compound; space group; system; observed; theory; remark; result
tetragonal Cu4CdZnSn2S8; P-42m; (001) surface plane; -; r2SCAN; may be polar; surface energy γ 1.05 J m-2
cubic Hg4Sn23; I-43m; (211) surface plane; -; r2SCAN+rVV10; may be polar; surface energy γ 0.67 J m-2
monoclinic cobalt metaborate (CoB2O4); C2/c; -; -; SCAN; not the ground state; largest single-site spin moment (m_max) 2.705 μ_B
Sr2AgZn2; C2/m; -; -; r2SCAN; -; ρλ along the worst axis 37.4 ×10⁻¹⁶ Ω m²
orthorhombic Ca2Pd2ZnGa; Ibam; -; -; r2SCAN; -; "optical reflectivity R at 450 nm 54 %; optical reflectivity R at 550 nm 71 %; optical reflectivity R at 633 nm 75 %; optical reflectivity R at 650 nm 75 %"
tetragonal Ag2FeCuP2O8; P-4; same cell size and shape as Ag2FeCuAs2O8; -; r2SCAN; -; magnetic moment 0.36 μ_B/atom
tetragonal Ag6Al; I4/mmm; -; -; r2SCAN; -; "reflectance dip wavelength 610 nm; reflectance at the dip 68 %"
CaYMg14; P-6m2; -; -; r2SCAN; -; "C_abs/V of a small sphere in water (400–700 nm) 14 μm²/μm³; C_abs/V of a small sphere in water (700–1350 nm) 1.9 μm²/μm³"
orthorhombic GdFeAl4; Pmma; (211) surface plane; -; r2SCAN; -; surface energy γ 1.43 J m-2
tetragonal CoPt6Zn; P4/mmm; -; -; r2SCAN; -; "real part of the dielectric function at 633 nm -17; dielectric loss factor ε″ at 633 nm wavelength 28"
SnSiGe2; P-4m2; -0.75% biaxial strain in the (001) plane; -; PBE0; -; calculated Eg^dir 1.439 eV
rhombohedral C24H31BN9Tl; R3m; -; -; r2SCAN+rVV10; -; atomic volume 9.7 Å³ per atom
rhombohedral ordered Hg0.2Cd0.8Te; R3m; -; -; r2SCAN; -; magnetic moment 0.00 μ_B/atom
ScMn2CP; Cmcm; -; -; r2SCAN; -; "size of the Mn NMR quadrupolar coupling CQ 25.2 MHz; highest nuclear quadrupole resonance frequency of manganese 7.15 MHz; Vzz(C) -2.40 ×10²¹ V/m²; asymmetry parameter of the electric field gradient at C 0.11; Vzz(P) 2.38 ×10²¹ V/m²; asymmetry parameter of the electric field gradient at P 0.38"
monoclinic Zr2V4Ga3C3; C2/c; -; -; r2SCAN; -; "mean atoms-in-molecules (AIM) charge on Zr 1.61 e; mean atoms-in-molecules (AIM) charge on V 1.19 e; mean atoms-in-molecules (AIM) charge on Ga -0.79 e; mean atoms-in-molecules (AIM) charge on C -1.86 e"
Sb2Te3(0001)/Tm2O2S(0001) heterojunction; -; -; -; r2SCAN+rVV10 with HSE06 band edges; 4f levels left out; "barrier height for holes going from Sb2Te3 to Tm2O2S 1.08 eV; barrier height for electrons going from Tm2O2S to Sb2Te3 -2.84 eV"
hexagonal Zr2GaN; P63/mmc; -; -; r2SCANh; -; calculated E_gap 0.00 eV
PtZn7; Fm-3m; -; -; r2SCAN; -; "elastic modulus c11 155 GPa; elastic modulus c12 105 GPa; elastic modulus c44 53.9 GPa"
Na2Sn(C2O4)2; C2/c; -; -; r2SCAN; -; "Pugh's ratio B/G 1.65; P-wave velocity VP 4.05 km s⁻¹; vt 2.34 km s⁻¹; mean sound velocity vm 2.60 km s⁻¹; Debye temperature θD 333 K; minimum lattice thermal conductivity 0.90 W m-1 K-1"
wurtzite boron arsenide; P63mc; at a temperature of 600 K; -; r2SCAN; -; "phonon frequency at 50% of cumulative κ_lat (grain size 100 nm) 191 cm-1; phonon frequency at 90% of cumulative κ_lat (grain size 100 nm) 262 cm-1"
orthorhombic EuMgSi; Pnma; -; -; HSE06; -; calculated Eg (one spin channel) 0.35 eV
cubic Ta3Co3C; Fd-3m; -; -; r2SCAN; -; volumetric mass density 13.4 g cm⁻³
monoclinic Ca7Ag16PdTe16; C2/m; -; -; HSEsol; -; "volumetric mass density 6.58 g cm⁻³; ΔE vs. competing phases 36 meV per atom"
WN(0001)/BaBr2(001) interface; -; -; -; r2SCAN+rVV10 with HSE06 band edges; this method failed a lab check: a barrier's change between two metals on one substrate; "ΦBn 1.53 eV; ΦBp 3.66 eV"
TbMg(110)/YF3(010) interface; -; -; -; r2SCAN+rVV10 with HSE06 band edges; "this method failed a lab check: a barrier's change between two metals on one substrate; 4f levels left out"; "ΦBn 2.49 eV; ΦBp 7.82 eV"
orthorhombic beryllium silicon nitride; Pna21; C atom occupying a N lattice site, 4a site (0.08, 0.62, 0.37), most favorable growth conditions for the defect; -; r2SCAN with HSE06 band edges; -; defect formation energy E^f for a mid-gap Fermi level 1.52 eV
tetragonal Mn2Ni4Zn2C; I4/mmm; -; -; r2SCAN; -; "electron occupation of the 3d subshell per manganese atom 5.7; band center ε_3d − EF of occupied Mn states -2.82 eV; electron occupation of the 3d subshell per nickel atom 8.8; band center ε_3d − EF of occupied Ni states -2.29 eV; electron occupation of the 3d subshell per zinc atom 10; band center ε_3d − EF of occupied Zn states -7.37 eV"
tetragonal B2CS; I-42d; H in an interstitial position, in the growth regime where the defect forms most readily; -; r2SCAN with HSE06 band edges; -; "charge-state +1 formation energy (EF at the VB maximum) 1.68 eV; charge-state -1 formation energy (EF at the VB maximum) 4.75 eV"
cubic cobalt digermanide (CoGe2); Fm-3m; -; CoGe2 (face-centered orthorhombic): density = 7.5 g/cm³; PBEsol; -; "volumetric mass density 7.77 g cm⁻³; ΔE vs. competing phases 27 meV per atom; DOS at EF 0.42 per eV per atom"
rhombohedral Na6OsO6; R-3; -; -; HSE06; -; calculated lowest direct bandgap 1.50 eV
orthorhombic CrZn3P4; Pca21; -; -; r2SCAN+rVV10; -; "volumetric mass density 4.67 g cm⁻³; ΔE vs. competing phases 135 meV per atom; cohesive energy per atom 3.09 eV per atom; DOS at EF 0.03 per eV per atom"
La4NiIn12; Im-3m; -; -; r2SCAN; -; "elastic modulus c11 109 GPa; elastic modulus c12 37.3 GPa; elastic modulus c44 40.9 GPa"